First-principles data

## triclinic CaAsP2 in P-1, no. 2
DFT-r2SCAN results
volume of the conventional unit cell: 173.2 Å³
number of formula units Z: 2

## orthorhombic In2CuTiS4 in Amm2, no. 38
DFT (LDA) results
unit cell volume (Z = 2): 356.6 Å³
volume per atom: 22.29 Å³

## trigonal TiGe2O6 in P-31m, no. 162
TPSS results
cell volume V (Z = 1): 89.28 Å³

## PbCaZrTiO6 in F-43m
DFT-PBE results
volume of the conventional unit cell: 528.9 Å³
number of atoms in the cell: 40

## InAlBSb3 in Pmn21
DFT (LDA) results
unit cell volume (Z = 2): 306.5 Å³

## cubic LuPd2 in Fd-3m, no. 227
DFT-r2SCAN results
unit cell volume (Z = 8): 432.5 Å³

## Ba2TiRuO6 in Fm-3m
optB86b-vdW results
unit cell volume: 515.6 Å³
number of atoms in the cell: 40
volume per atom: 12.89 Å³

## trigonal CdZn2SeTe2 in P3m1, no. 156
DFT-r2SCAN results
cell volume: 172.2 Å³
number of atoms in the cell: 6

## rhombohedral SrTiF6 in R-3m, no. 166
SevenNet-0 (machine-learned potential) results
volume of the conventional unit cell (hexagonal axes, Z = 3): 325.9 Å³

## tetragonal K2NaTiOF5 in I4mm, no. 107
DFT-HSE06 results
unit cell volume (20 atoms): 294.5 Å³

## tetragonal MnAl4 in I4/m, no. 87
DFT-HSE06 results
remark: doubtful
cell volume (Z = 2): 160.7 Å³

## monoclinic AgInTeSe in Pc, no. 7
PET-OMat-S (machine-learned potential) results
volume of the conventional unit cell (16 atoms): 511.0 Å³

## hexagonal KGeAsCl2 in P-6m2, no. 187
DFT (LDA) results
unit cell volume (5 atoms): 135.0 Å³

## triclinic Gd3AuO6 in P-1, no. 2
DFT-PBE results
volume of the unit cell: 144.2 Å³
number of formula units Z: 1
volume per atom: 14.42 Å³

## trigonal MgZnO2 in P3m1, no. 156
r²SCANh results
conventional cell volume: 140.8 Å³
number of formula units Z: 3

## LiNbO2 in P63/mmc
DFT-PBEsol results
unit cell volume: 75.28 Å³
number of atoms in the cell: 8